* Pt4B3 in C2/c: r²SCAN bulk modulus 233 GPa
* LaNbNi2Sn2 in Pmn2_1: r²SCAN magnitude of the Nb quadrupole coupling constant 29.3 MHz, highest pure quadrupole resonance frequency of niobium 4.85 MHz
* C3H7NO2 in Pna2_1: r²SCAN+rVV10 shifted to the HSE06 gap long-wavelength limit of the optical refractive index n∞ 1.58, high-frequency dielectric constant 2.51, n(589 nm) 1.60, birefringence Δn at long wavelengths 0.056, birefringence value (Δn) at λ = 589 nm 0.060, Abbe coefficient 67
* La2Pd4AuSn3 in P-4m2: r²SCAN color coordinate L* 76, CIELAB a* -2, b* value 12, chroma C* 12
* NbSe3 in P21/m: LAK polycrystalline shear modulus G 18.2 GPa, aggregate Young's modulus 46.1 GPa, Poisson's ratio of a randomly oriented polycrystal 0.264, elastic stiffness coefficient c11 38.1 GPa, elastic stiffness coefficient c12 13.6 GPa, elastic stiffness coefficient c13 17.9 GPa [experiment: Young's modulus = 250 GPa (298 K, along chain axis, vibrating reed)]
* Cr2ZrO8 in P-3m1: r²SCAN+rVV10 formation energy relative to the convex hull 0.0 meV per atom, atomization energy per atom 5.59 eV per atom, ρ 3.57 g/cm3
* CaZnP in C2/m: r²SCAN0 theoretical Eg (direct) 2.080 eV
* CaCuScSeS2 in Cmcm: r²SCAN avg. Bader vol. (Ca) 13.8 Å³, avg. Bader vol. (Cu) 12.8 Å³, avg. Bader vol. (Sc) 10.4 Å³, avg. Bader vol. (Se) 28.5 Å³, avg. Bader vol. (S) 27.8 Å³
* BaRhSn3 in I4mm: r²SCAN DOS at the Fermi level 0.38 per eV per atom
* La3YSe6 in Pnnm: r²SCAN+rVV10 formation energy relative to the convex hull 0.0 meV per atom, atomization energy per atom 5.65 eV per atom, ρ 5.92 g/cm3
* amorphous B66Ba24Y10 oxynitride with 43% N: r²SCAN with HSE06's shift (remark: a learned potential made the glass) theoretical optical band gap Eg from the Tauc plot 4.307 eV, n at 633 nm 1.835
* Sr2ScWO6 in P-1: r²SCAN+U magnitude of the W spin magnetic moment with spin-orbit coupling 0.39 μ_B